Calculations on MgTi4C2S [P63/mmc] with DFT-r2SCAN yield a magnetic moment of 0.00 μB per atom.

Calculations on Co7Fe5Si8 [P2/m, no. 10] with DFT-r2SCAN yield a largest atomic moment of 2.95 μB, a magnetisation of 0.83 T, a size of the spin polarisation at Fermi level of 98 % and a lead of parallel spins over the best other order of 48 meV per magnetic atom.

Calculations on Al2Be2Y [P4/nmm, no. 129] with DFT-r2SCAN yield a magnetic moment of 0.00 μB per atom.

Calculations on Zn3Rh2Na [P6/mmm, no. 191] with DFT-r2SCAN yield a density of 7.15 g/cm³, a cohesive energy of 2.97 eV/atom and a states at Fermi level of 0.61 per eV per atom.

With PBE+D3, we obtain for InGaO3 [Cm, no. 8] (remark: doubtful: it includes the strain energy of another functional's geometry) a formation energy of -1.67 eV per atom.

Calculations on AlGa2Sb3 [I-4m2, no. 119] with HSE06@PBE yield a calculated smallest direct gap of 1.019 eV.

Calculations on AlZr3 [Pm-3m, no. 221] (pressure: 8 GPa) with DFT-PBE yield a density of states within about 0.2 eV of the Fermi level of 0.690 states/eV per atom and a mean Fermi velocity of 3.576 10⁵ m/s.

With r2SCAN+rVV10, we obtain for GaCdRh4Ba2 [P-3m1, no. 164] a density of 7.40 g/cm³, an energy above competing phases of 90 meV/atom, a cohesive energy of 4.32 eV/atom and a states at Fermi level of 0.57 per eV per atom.